DFT results

r2SCAN predicts that FePd3Cu [Cmcm] has a total spin moment of 4.22 μB/formula unit.
r2SCAN+rVV10 predicts that PbTiSe3 [Pnma] has a net magnetic moment per f.u. of 0.00 Bohr magnetons.
r2SCAN predicts that Al4CuLi4Si3 [P-43m, #215] has a total magnetic moment of 0.00 μB per formula unit.
r2SCAN predicts that LiSc7Al(NH)(NH2)3F20 [P1] has a total spin moment per formula unit of 0.00 μB.